DFT results

DFT-r2SCAN predicts that CuHfLa (space group #129) has a 3d orbital population per Cu atom (occupied states) of 9.6 and a normalized first moment of the occupied Cu 3d projected density of states about EF of -3.37 eV.

DFT-r2SCAN gives GeK4SnZn2 (space group #38) a 3p orbital population per K atom (occupied states) of 6.0, a normalized first moment of the occupied K 3p projected density of states about the VBM of -15.35 eV, a 3d orbital population per Zn atom (occupied states) of 10, a normalized first moment of the occupied Zn 3d projected density of states about the VBM of -7.19 eV, a 5s orbital population per Sn atom (occupied states) of 1.7 and a normalized first moment of the occupied Sn 5s projected density of states about the VBM of -6.62 eV.

DFT-r2SCAN predicts that Cu3La4Pd (space group #25) has a 5d orbital population per La atom (occupied states) of 2.3, a normalized first moment of the occupied La 5d projected density of states about EF of -1.76 eV, a 4f orbital population per La atom (occupied states) of 0.1, a normalized first moment of the occupied La 4f projected density of states about EF of -1.72 eV, a 4d orbital population per Pd atom (occupied states) of 9.2 and a normalized first moment of the occupied Pd 4d projected density of states about EF of -3.41 eV.

r²SCAN+rVV10 predicts that C14H14MnN10 (space group #14) has a 1s orbital population per H atom (occupied states) of 0.6 and a normalized first moment of the occupied H 1s projected density of states about the VBM of -6.57 eV.

r²SCAN+U predicts that CeMoO8Zr2 (space group #65) has a 5d orbital population per Ce atom (occupied states) of 1.4, a normalized first moment of the occupied Ce 5d projected density of states about the VBM of -4.27 eV, a 4f orbital population per Ce atom (occupied states) of 0.9, a normalized first moment of the occupied Ce 4f projected density of states about the VBM of -2.42 eV, a 4d orbital population per Zr atom (occupied states) of 1.7 and a normalized first moment of the occupied Zr 4d projected density of states about the VBM of -4.33 eV.

r²SCAN+rVV10 predicts that Ce4S8Tl (space group #12) has a 3p orbital population per S atom (occupied states) of 4.5 and a normalized first moment of the occupied S 3p projected density of states about EF of -2.42 eV.

r²SCAN+rVV10 gives tetradymite (Bi14Te13S8) (space group R-3) a 6s orbital population per Bi atom (occupied states) of 2.0, a normalized first moment of the occupied Bi 6s projected density of states about the VBM of -10.58 eV, a 6p orbital population per Bi atom (occupied states) of 2.5, a 5s orbital population per Te atom (occupied states) of 1.9, a normalized first moment of the occupied Te 5s projected density of states about the VBM of -10.63 eV and a 5p orbital population per Te atom (occupied states) of 4.3.

r²SCAN+U predicts that Cu2FeO4 (space group I41/amd) has a 3d orbital population per Cu atom (occupied states) of 9.1, a normalized first moment of the occupied Cu 3d projected density of states about EF of -3.71 eV, a 3d orbital population per Fe atom (occupied states) of 5.7, a normalized first moment of the occupied Fe 3d projected density of states about EF of -5.52 eV, a 2p orbital population per O atom (occupied states) of 5.1 and a normalized first moment of the occupied O 2p projected density of states about EF of -3.25 eV.

DFT-r2SCAN predicts that Er2O11Te4 (space group #15) has a 5d orbital population per Er atom (occupied states) of 1.2, a normalized first moment of the occupied Er 5d projected density of states about the VBM of -3.41 eV, a 5s orbital population per Te atom (occupied states) of 1.3, a normalized first moment of the occupied Te 5s projected density of states about the VBM of -8.10 eV, a 5p orbital population per Te atom (occupied states) of 1.9 and a normalized first moment of the occupied Te 5p projected density of states about the VBM of -4.33 eV.

r²SCAN+rVV10 gives Ni5CoTe12 (space group C2/m) a 5p orbital population per Te atom (occupied states) of 4.2 and a normalized first moment of the occupied Te 5p projected density of states about EF of -3.52 eV.

r²SCAN+rVV10 gives C18H26MgN8O10S2 (space group #2) a 2p orbital population per C atom (occupied states) of 2.7, a normalized first moment of the occupied C 2p projected density of states about the VBM of -4.70 eV, a 2p orbital population per O atom (occupied states) of 5.0, a normalized first moment of the occupied O 2p projected density of states about the VBM of -3.43 eV, a 2p orbital population per N atom (occupied states) of 3.1 and a normalized first moment of the occupied N 2p projected density of states about the VBM of -4.72 eV.

DFT-r2SCAN predicts that SrCaMo2O8 (space group I-4m2) has a 4d orbital population per Mo atom (occupied states) of 3.4, a normalized first moment of the occupied Mo 4d projected density of states about the VBM of -3.28 eV, a 2p orbital population per O atom (occupied states) of 4.9 and a normalized first moment of the occupied O 2p projected density of states about the VBM of -1.53 eV.

DFT-r2SCAN gives K3O8RbRu2 (space group #164) a 4p orbital population per Rb atom (occupied states) of 5.9, a normalized first moment of the occupied Rb 4p projected density of states about the VBM of -10.37 eV, a 3p orbital population per K atom (occupied states) of 6.0, a normalized first moment of the occupied K 3p projected density of states about the VBM of -13.71 eV, a 4d orbital population per Ru atom (occupied states) of 5.4 and a normalized first moment of the occupied Ru 4d projected density of states about the VBM of -5.77 eV.

DFT-r2SCAN predicts that GdPdIn (space group P-62m) has a 5d orbital population per Gd atom (occupied states) of 2.0, a normalized first moment of the occupied Gd 5d projected density of states about EF of -2.32 eV, a 4f orbital population per Gd atom (occupied states) of 7.0, a normalized first moment of the occupied Gd 4f projected density of states about EF of -5.53 eV, a 4d orbital population per Pd atom (occupied states) of 9.3 and a normalized first moment of the occupied Pd 4d projected density of states about EF of -3.34 eV.

DFT-r2SCAN predicts that MgRu2Sn (space group P4/mmm) has a 4d orbital population per Ru atom (occupied states) of 7.8, a normalized first moment of the occupied Ru 4d projected density of states about EF of -1.69 eV, a 5s orbital population per Sn atom (occupied states) of 1.2, a normalized first moment of the occupied Sn 5s projected density of states about EF of -8.27 eV, a 5p orbital population per Sn atom (occupied states) of 2.7 and a normalized first moment of the occupied Sn 5p projected density of states about EF of -3.74 eV.

DFT-r2SCAN predicts that La2P4Pd3Rh (space group #115) has a 4d orbital population per Pd atom (occupied states) of 9.1, a normalized first moment of the occupied Pd 4d projected density of states about EF of -4.14 eV, a 3p orbital population per P atom (occupied states) of 3.5 and a normalized first moment of the occupied P 3p projected density of states about EF of -4.17 eV.